Simulation summary

We ran DFT (r2SCAN) on InTiSe2 [R3m] and found that its DOS at E_F is 0.58 per eV per atom.
When CrZr3S8 [R-3m, No. 166] is calculated with r2SCAN+rVV10, the plasma energy is 1.70 eV, the RMS Fermi velocity is 2.07 ×10⁵ m/s, the resistivity–mean free path product (ρλ) is 37.9 ×10⁻¹⁶ Ω m², the lowest plasma frequency ω_p is 1.16 eV, the largest principal plasma frequency is 1.91 eV and the ρλ product along the best axis is 30.6 ×10⁻¹⁶ Ω m².